First-principles data

According to r²SCAN+rVV10 with HSE06 band edges, a vacant zinc site in ordered Mg0.5Zn0.5Se (space group R3m) has a zero phonon line (electron capture at charge -1) of 1.18 eV, a relaxation energy (electron capture at charge -1) of 0.43 eV, a mean phonon energy (electron capture at charge -1) of 30 meV, a lower bound on the Huang Rhys factor (electron capture at charge -1) of 14.4, a classical barrier to nonradiative capture (electron capture at charge -1) of 0.33 eV and an emission peak if radiative (electron capture at charge -1) of 0.75 eV.

At the r²SCAN + spin-orbit coupling level, mobile holes (h⁺) in scandium bromide (space group R-3) shows a Seebeck coefficient at 300 K (doping 1e+18 per cm³) of 580 μV/K, a Seebeck coefficient at 300 K (doping 1e+19 per cm³) of 383 μV/K, a Seebeck coefficient at 300 K (doping 1e+20 per cm³) of 202 μV/K and a Seebeck coefficient at 300 K (doping 1e+21 per cm³) of 72 μV/K.

At the LDA level, MgSO4 (space group Cmcm) (remark: doubtful: it includes the strain energy of another functional's geometry) shows a formation energy of -2.33 eV per atom. Experimentally, MgSO4 (Cmcm) has a formation enthalpy of -1284.9 kJ/mol (298 K).

According to r2SCAN, the (3 1 1) facet of BiAlTa6 (space group F4_132) has a surface energy of 1.95 J/m².

According to DD-RSH-CAM, a vacant fluorine site in ZnBaPF (space group P4/nmm) has a transition level above valence band (+1/0) of 1.73 eV and a transition level below conduction band (+1/0) of 0.01 eV.

According to r²SCAN + spin-orbit coupling, TiY4O4Se4 (space group C2/m) (remark: The undoped crystal's own electrons and holes change the coefficient by 10 μV/K or more up to 10¹⁸ per cm³ at 600 K and up to 10²⁰ at 900 K, and the second set's often at heavier doping and lower temperature too. Those values, of which some even have their sign reversed, hang on the gap, and on giving electrons and holes the same relaxation time. r2SCAN usually makes a gap too narrow. HSE06 gives these bands a gap of 1.18 eV) has a undoped conductivity over relaxation time (300 K) of 2.5e-05 ×10¹⁸ per Ω m s, a undoped conductivity over relaxation time (600 K) of 0.033 ×10¹⁸ per Ω m s and a undoped conductivity over relaxation time (900 K) of 0.42 ×10¹⁸ per Ω m s.

According to HSE06+D3, an isolated sheet of AlGaS3 (space group Cmc2_1) (2 layers) has a calculated smallest direct gap of 3.978 eV and a hole mass (harmonic mean over directions) of 1.717 m_e.

At the r2SCAN level, Na2LiP3O9·4H2O (space group P-1) shows a field gradient Vzz (Li) of -0.043 ×10²¹ V/m², a field gradient's asymmetry (Li) of 0.66, a quadrupole coupling size (Li) of 0.041 MHz and a highest NQR line (Li) of 0.022 MHz.

At the HSE06 level, ordered Ni2Ge0.5Si0.5 (space group Pnma) shows a calculated band gap of 0.00 eV.

According to r2SCAN, Au4YSb (space group F-43m) has a wavelength (dip in reflectance) of 690 nm and a reflectance (dip in reflectance) of 55 %.

According to r2SCAN, MoHfP (space group P-62m) has an electron phonon coupling lambda of 0.27, a three lowest branches share of lambda of 16 %, a superconducting temperature of 0.00 K, a superconducting temperature anisotropic of 0.00 K, a Sommerfeld coefficient with phonon enhancement of 2.9 mJ/(K² mol of formula units) and a states of both spins at Fermi level of 0.33 per eV per atom.

According to r²SCAN+rVV10, Ag4P3 (space group P2_1/m) has a density of 6.82 g/cm³, an energy above competing phases of 55 meV/atom, a cohesive energy of 3.30 eV/atom and a states at Fermi level of 0.17 per eV per atom.